Calculated properties

## Ba3Sr2Si2N6 in C2/c, no. 15
DFT-r2SCAN results
isochoric specific heat capacity (298 K): 0.348 J g⁻¹ K⁻¹

## Zr3S2Se4 in R3, no. 146, uniaxial strain ∥ [0001]: +2%, transverse dimensions constant
HSE06+D3 results
wavenumber of the lowest-lying optical phonon at the Brillouin zone centre (negative if imaginary): 64.39 cm-1

## NbAsO4 in Pna21, no. 33
DFT-r2SCAN results
m_e*: 4.50 mₑ

## CuMg2O3 in Immm
r2SCAN+U results
largest spin magnetic moment in an atom-centered sphere: 0.68 μ_B

## C12H10N10Zn in P-1
r2SCAN + SOC results
r2SCAN gap with SOC: 3.42 eV

## In0.375Al0.625P/Al0.4375Ga0.5625As heterojunction on a (001) GaAs substrate
HSE06 + SOC results
E_c(Al0.4375Ga0.5625As) - E_c(In0.375Al0.625P): 0.338 eV
E_v(In0.375Al0.625P) - E_v(Al0.4375Ga0.5625As): -0.564 eV
calculated E_g(In0.375Al0.625P): 2.141 eV
calculated E_g(Al0.4375Ga0.5625As): 1.916 eV

## CuZn2AlSe4 in I-42m, no. 121, carriers: electrons
full matrix elements in PBEsol, on HSE06's bands results
electron mobility μ_e (full matrix elements): 860 cm²/Vs

## SnGeSi4N8 in Pm, no. 6
mBJ results
m_e*: 0.50 mₑ

## Cu2Cr3TiS8 in R-3m, no. 166
DFT-r2SCAN results
mean atomic volume: 17.3 Å³/atom

## disilicon dinitride oxide in Cmc21, no. 36, C-for-O substitution
DFT-HSE06 results
(-/2-) thermodynamic transition level above the valence band edge: 4.95 eV
(-/2-) thermodynamic transition level below the conduction band edge: 1.64 eV

## Sr3Ag4Sn4 in Immm
DFT-r2SCAN results
calculated band-gap energy (incl. SOC): 0.00 eV

## HfTiN in Cmmm, (201) surface
DFT-r2SCAN results
surface formation energy: 2.32 J/m^2

## La2O2Se in P-3m1
DFT-r2SCAN results
single-axis rms displacement u_rms (La, 0 K): 0.032 Å
single-axis rms displacement u_rms (O, 0 K): 0.059 Å
single-axis rms displacement u_rms (Se, 0 K): 0.041 Å

## BAs(110) with a HfNi2Ga overlayer
r2SCAN with HSE06 band edges results
remark: this method failed its lab check
electron Schottky barrier: 1.60 eV
hole Schottky barrier: 0.16 eV

## tetragonal BiOBr(001) on a trigonal MgBr2(0001) substrate
r2SCAN+rVV10 results
work of separation: 0.178 J/m^2
minimum atom–atom distance between film and substrate: 3.67 Å
dipole potential step across the interface: 0.0394 eV

## Sr2ZnBiAs in Cmc21
DFT-PBEsol results
remark: doubtful: the gap is so narrow that the bands may be crossed or inverted
calculated E_gap: 0.04 eV